DFT results

| compound | space group | functional | result |
|---|---|---|---|
| CaSb2O(PO4)2 | Pnma, No. 62 | DFT-r2SCAN | computed min. direct gap 2.60 eV; computed band-gap energy (incl. SOC) 2.50 eV |
| Mg27Te23S4 | F-43m, No. 216 | DFT-HSE06 | computed min. direct gap 2.89 eV |